compound  symmetry  system  method  remark  result  experiment
Yb2CoFeO6  C2/m  -  r²SCAN+U  -  average partial charge on ytterbium by Bader partitioning 2.15 e; average partial charge on cobalt by Bader partitioning 1.53 e; average partial charge on iron by Bader partitioning 1.90 e; average partial charge on oxygen by Bader partitioning -1.29 e  -
BaNiZnAs2  I-4m2  (100) surface, 6.1 Å film  vdW-DF  doubtful: it includes the strain energy of another functional's geometry  specific surface energy 0.81 J/m²  -
(H3O)2H2P2O6  Pccn  -  r²SCAN+rVV10 shifted to the HSE06 gap  -  direct-transition absorption onset at α = 1 × 10⁴ cm⁻¹ 7.85 eV; calculated offset of the absorption onset above the band gap 0.40 eV; direct-transition absorption onset at α = 10 × 10⁴ cm⁻¹ 7.90 eV; α at 589 nm (direct transitions only) 0.00 per μm; ideal PCE at 0.5 μm absorber thickness (direct transitions only) 0.0 %  -
ordered W0.8Mo0.2  I4/m  -  DFT-r2SCAN  metallic, and in good metals electrons carry most of the heat  K/G 2.03; longitudinal wave speed cL 5.44 km s⁻¹; shear-wave speed cs 2.97 km s⁻¹; average sound velocity 3.31 km s⁻¹; characteristic Debye temperature Θ 392 K; κph,min 1.0 W m-1 K-1  -
Cr2Ca3H12  P-3m1  -  DFT-r2SCAN  -  Cr 3d orbital occupancy per atom 4.9; centroid of the occupied Cr 3d PDOS (E_VBM = 0) -1.03 eV; H 1s orbital occupancy per atom 1.4; centroid of the occupied H 1s PDOS (E_VBM = 0) -2.20 eV  -
CoIrMnGe  F-43m  at 6 GPa  DFT-r2SCAN  -  atomic volume 12.7 Å^3/atom  -
a-Zn–Mg–Sn–In–O (15.7 at.% Zn, 11.8 at.% Mg, 9.6 at.% Sn, 6.5 at.% In and 56.4 at.% O)  -  -  r²SCAN+rVV10  a learned potential made the glass; this method failed its lab check; its conductivities tend to be low  600 K thermal conductivity by the Allen-Feldman (AF) method 0.938 W m-1 K-1  -
Cu3(SeO3)2Cl2  P-1  -  DFT-r2SCAN  -  E_above_hull 0.0 meV atom⁻¹; cohesive energy 3.58 eV atom⁻¹; ρ 4.18 g/cc  -
LiSr2Al(CN2)4  C2/c  -  DFT-r2SCAN  -  average Bader volume of Li 3.6 Å^3; average Bader volume of Sr 17.6 Å^3; average Bader volume of Al 3.9 Å^3; average Bader volume of C 7.0 Å^3; average Bader volume of N 19.4 Å^3  -
Al2Zn7Sc3  R-3m  -  DFT-r2SCAN  -  Sc 3d partial density of states at the Fermi level per eV per Sc atom 1.61; Zn 3d partial density of states at the Fermi level per eV per Zn atom 0.018; Al 3p partial density of states at the Fermi level per eV per Al atom 0.39  -
Ga2AgYb  Pnma  -  DFT-r2SCAN  -  single-crystal elastic constant C11 120 GPa; single-crystal elastic constant C12 54.5 GPa; single-crystal elastic constant C13 47.0 GPa; single-crystal elastic constant C22 128 GPa; single-crystal elastic constant C23 50.8 GPa; single-crystal elastic constant C33 129 GPa  -
SnHgCu2SeS3  Cm  temperature: 300, mass of: Hg, mass: 112.4  Boltzmann equation in r²SCAN, with Hg's mass set to 112.4  -  r²SCAN BTE mode-averaged phonon linewidth normalized by frequency at 300 K with mass substitution on one element 3.94 %; relative coherence contribution to the lattice thermal conductivity at 300 K (BTE, r2SCAN, one element's mass changed) 4.08 %; r2SCAN BTE 4ph share of heat-carrying phonon scattering at T = 300 K with mass substitution on one element 28.5 %; phonon MFP at 50% κL accumulation at 300 K from the r2SCAN BTE with the atomic mass of one element modified 99.6 nm  -
AlZn2PtSr  Imm2  -  DFT-r2SCAN  -  single-crystal elastic constant C44 38.9 GPa; single-crystal elastic constant C55 35.7 GPa; single-crystal elastic constant C66 18.0 GPa  -
Gd3Si5/aluminum antimonide (110) interface  -  -  r²SCAN with HSE06 band edges  this method failed a lab check: a barrier's change between two contacts on one III–V crystal; this method failed a lab check: a barrier's change between two nitrides or other such compounds on Si or Ge; 4f levels left out  ΦBn 0.82 eV; ΦBp 0.75 eV  -
BiZn2O2(AsO4)  Pnma  -  DD-RSH-CAM with spin-orbit coupling  -  calculated lowest direct band-to-band transition energy minus band gap in DD-RSH-CAM 0.04 eV  -
C7H8AgN3O4  P-1  -  DFT-HSE06  -  calculated lowest direct bandgap 4.10 eV; calculated band-gap energy (incl. SOC) 4.01 eV  -
C2H18N18  P-1  -  r²SCAN+rVV10  -  formation energy from the elements 0.01 eV atom⁻¹  -
Rb2CrCl5·H2O  Pnma  -  r²SCAN+U  -  AFM–PM transition temperature TN 1.8 K; mean-field critical temperature 2.4 K; Curie-Weiss temperature θCW -3.0 K; spin-wave bandwidth 0.46 meV; spin-wave velocity vsw (maximum) 0.34 km s⁻¹; lowest magnon propagation speed 0.18 km s⁻¹  -
UTlS3  Pm-3m  -  r²SCAN+rVV10  -  total magnetic moment per atom 0.00 Bohr magnetons per atom  -
Zn12Ta  I4/mmm  -  DFT-r2SCAN  -  formation energy from the elements 0.03 eV atom⁻¹  -
Ge2Te3  C2/m  -  DFT-HSE06  -  calculated electronic band gap 1.50 eV  -
PuCuCs2I6  C2/m  -  r²SCAN+U  -  E_above_hull 24 meV atom⁻¹; ρ 4.94 g/cc  -
AgLa2Si3  P-6m2  -  isotropic Eliashberg theory in PBEsol  -  superconducting transition temperature from isotropic Eliashberg theory 6.6 K  -
Y4Sb3Te  Pmmm  -  r²SCAN+rVV10  metallic, and in good metals electrons carry most of the heat  Wiedemann–Franz estimate of the electron thermal conductivity in r2SCAN at 300 K 36 W m-1 K-1; K/G 1.60; longitudinal wave speed cL 4.52 km s⁻¹; shear-wave speed cs 2.64 km s⁻¹; average sound velocity 2.93 km s⁻¹; characteristic Debye temperature Θ 282 K; κph,min 0.57 W m-1 K-1  -
magnesium selenide  P42/mnm  (100) biaxial strain, ε∥ = +1.6%, ε⊥ = 0  evGW@r²SCAN  -  calculated lowest direct bandgap 4.757 eV  unstrained MgSe (zinc blende, F-43m): band gap 4.05 eV (300 K)
zinc-blende CdTe  F-43m  As on Te's site  DFT-HSE06  -  metastable acceptor ionization energy (0/−) 0.15 eV; metastable (0/−) CTL below the CBM 1.36 eV  -
NbSe2Cl2  P-1  (001)-oriented surface  r²SCAN+rVV10  -  E_vac − E_VBM 5.46 eV  -
SnZrTe  P4/nmm  -  DFT-r2SCAN  -  elastic shear modulus 57 GPa; Young's modulus 141 GPa  -
calcium tellurate  Pbcn  -  DFT-r2SCAN  -  Raman shift of the strongest line 791 cm⁻¹; strongest Raman peak area as % of total spectral area 36; absolute Raman scattering efficiency of the strongest line 220 ×10⁻⁹ per cm per sr; total Raman efficiency S_tot 610 ×10⁻⁹ per cm per sr; ⟨ε∞⟩ 3.26  -
In2SrP2  P63/mmc  As substituting for P (As_P), growth conditions most conducive to defect formation  r²SCAN+rVV10 with HSE06 band edges  -  formation energy (EF = Eg/2) 0.01 eV  -
silver hexafluorosilicate  C2/m  -  DFT-r2SCAN  -  me* 0.56 m_e  -
WSTe on Mo0.25W0.75Se2  -  -  r²SCAN+rVV10  -  interlayer binding energy 18.30 meV/Å²; interlayer separation 3.748 Å; interfacial dipole -0.112 eV  -